Simulation summary

compound & symmetry & case & method & result & lab value \\
\hline
magnesium orthoborate (Mg3(BO3)2) & Pnnm & - & r²SCAN & energy above hull 0.0 meV/atom; cohesive energy 6.03 eV/atom; density 3.10 g/cm³ & density = 3.1 g/cm³ (kotoite, measured specific gravity) \\
LuPb2 & I4/mmm & (101) surface, 7.3 Å film & r2SCAN+rVV10+SOC & work function 3.65 eV & - \\